Compound	Space group	Method	Result
Mg7InGa5	Imm2	r2SCAN meta-GGA	cell volume V 531.7 Å³; number of formula units Z 2
orthorhombic Hg3Se2Te	Imm2	DFT (PBE)	cell volume V (Z = 2) 393.1 Å³
pyrite iridium oxide	-	DFT (PBEsol)	cell volume V (12 atoms) 115.0 Å³
Mg3ZnSe4	R-3m	DFT-LDA	cell volume V (hexagonal axes, 24 atoms) 470.5 Å³
hexagonal beryllium (Be)	P6_3/mmc	DFT (PBE)	cell volume V (2 atoms) 15.74 Å³
trigonal Sr2CdZnO2S2	P3m1	MACE-MPA-0 (machine-learned potential)	cell volume V 166.2 Å³; number of formula units Z 1
monoclinic magnesium pyroarsenate (Mg2As2O7)	P2_1/c	r2SCAN meta-GGA	cell volume V 532.0 Å³; number of atoms in the cell 44
hexagonal SnReSe4	P-6m2	rev-vdW-DF2	cell volume V 137.8 Å³; number of atoms in the cell 6
monoclinic Sr2CoRhO6	C2/m	r2SCAN+U	cell volume V 238.6 Å³; number of formula units Z 2
cubic perovskite RbMgF3	Pm-3m	DFT (PBE)	cell volume V (5 atoms) 70.45 Å³
monoclinic Al3GaN3As	Cm	r2SCAN meta-GGA	cell volume V 210.3 Å³; number of atoms in the cell 16
RbKF2	R-3m	PBEsol+D3(BJ)	cell volume V (hexagonal axes, 12 atoms) 232.4 Å³; volume per atom 19.37 Å³
tetragonal Ca2ZrTiO6	I4/m	r2SCAN meta-GGA	cell volume V (20 atoms) 244.1 Å³
Ti	Im-3m	DFT (PBEsol)	cell volume V (2 atoms) 33.00 Å³; volume per atom 16.50 Å³
Al2PSb	R-3m	PET-OMAD-S (machine-learned potential)	cell volume V (hexagonal axes) 229.8 Å³; number of formula units Z 3
K2TlAlBr6	Fm-3m	DFT (PBEsol)	cell volume V 1367 Å³; number of atoms in the cell 40; volume per atom 34.19 Å³